Simulation summary

## hexagonal SrHgRuO5 (P63/m)
r2SCAN shifted to the HSE06 gap results
calculated optical absorption onset relative to Eg: 0.08 eV
photon energy hν at the 10 per micron onset of direct absorption: 2.75 eV
optical absorption coefficient for vertical transitions at a wavelength of 589 nm: 0.00 per μm
theoretical maximum power conversion efficiency of a 0.5 μm thick solar cell from direct absorption: 11.8 %

## monoclinic C8H18N2NiS2 (Pc)
r2SCAN+rVV10 results
distance to the convex hull: 135 meV atom⁻¹
cohesive energy Ec: 4.15 eV per atom
mass per unit volume: 1.63 g/cm3

## YbPdGa (Pnma)
r2SCAN results
free-carrier plasma frequency: 3.50 eV
r.m.s. Fermi speed: 3.11 ×10⁵ m/s
ρλ: 13.9 ×10⁻¹⁶ Ω m²
lowest plasma frequency ωp: 2.44 eV
maximum plasma energy ħω_p: 4.27 eV
resistivity–mean free path product along the best axis: 9.23 ×10⁻¹⁶ Ω m²

## hexagonal Hf7P3 (P63mc)
HSE06 results
D(E) averaged from about 0.4 eV below to about 0.4 eV above EF: 0.600 states/eV per atom

## monoclinic NH4Ga(NH3)F4 (C2/m), mobile holes (h⁺)
HSE06+SOC results
Seebeck coefficient S at T = 600 K and doping concentration 1e+18 cm⁻³: 786 μV K⁻¹
Seebeck coefficient S at T = 600 K and doping concentration 1e+19 cm⁻³: 588 μV K⁻¹
Seebeck coefficient S at T = 600 K and doping concentration 1e+20 cm⁻³: 389 μV K⁻¹
Seebeck coefficient S at T = 600 K and doping concentration 1e+21 cm⁻³: 185 μV K⁻¹

## 2H-MoS2 (P63/mmc), complex formed by the Mo vacancy and a Se atom occupying a S lattice site
r2SCAN results
remark: Se_S–v_Mo(-3) may not be converged; v_Mo(-3) may not be converged
complex binding energy (Se(S)^0 + V(Mo)^3- → (Se(S)–V(Mo))^3-, positive if bound): 0.16 eV

## RbCrCl3 (C2/c)
r2SCAN+U+rVV10 results
density of states effective mass for electrons: 8.3 m0
effective conduction band density of states (300 K): 6e+20 cm^-3
energy distance to the next-lowest conduction band with the same spin orientation: 0.00 eV
separation between the spin-up and spin-down conduction band minima: 0.03 eV
effective mass (holes): 12 m0
hole density-of-states effective mass: 7.6 m0

## O'3-NaNiO2 (C2/m)
r2SCANh results
calculated lowest direct bandgap: 1.93 eV
mass per unit volume: 4.87 g/cm3
E_compound − E_competing phases: -33 meV atom⁻¹
experiment: density 4.72 g/cm³ (monoclinic low-temperature form)

## Li2CeNpS4 (P2/m)
HSE06 results
calculated lowest direct bandgap: 1.44 eV

## tetragonal YCu2Si2 (I4/mmm)
r2SCAN results
single-axis rms displacement u_rms (Y, 0 K): 0.037 angstrom
single-axis rms displacement u_rms (Cu, 0 K): 0.044 angstrom
single-axis rms displacement u_rms (Si, 0 K): 0.047 angstrom

## cubic Cu5FeO8 (F-43m)
r2SCAN+U results
distance to the convex hull: 84 meV atom⁻¹
mass per unit volume: 5.90 g/cm3

## monoclinic FeCr2Te4 (C2/m)
PBEsol results
D(E) averaged from about 0.2 eV below to about 0.2 eV above EF: 0.581 states/eV per atom
spin polarization around the Fermi energy: 55.28 %
maximum local spin moment: 2.880 μB

## tetragonal V3Co4Zn (P4/mmm)
r2SCAN results
principal EFG component Vzz at the Co site: -0.63 ×10²¹ V/m²
asymmetry parameter η of the Co EFG tensor: 0.76
absolute value of eQV_zz/h at the cobalt nucleus: 6.43 MHz
highest Co NQR frequency: 1.29 MHz
principal EFG component Vzz at the Zn site: 0.02 ×10²¹ V/m²

## monoclinic ZnC4O4·2H2O (C2/c), electron carriers
HSE06+SOC results
remark: The electrons are so heavy that they may hop rather than move in bands, which the calculation assumes
(PF/τ)_max (300 K): 11 ×10¹⁰ W/(m K² s)
(PF/τ)_max (600 K): 12 ×10¹⁰ W/(m K² s)
(PF/τ)_max (900 K): 11 ×10¹⁰ W/(m K² s)

## monoclinic Ta10CoIr (C2/m)
SCAN+rVV10 results
magnetic moment: 0.07 μ_B/atom

## orthorhombic NaAuO2(110) surface (Cmcm), Na-terminated, with 2 O beneath, from the bulk band edges
HSE06 results
surface ionization potential (IP): 5.68 eV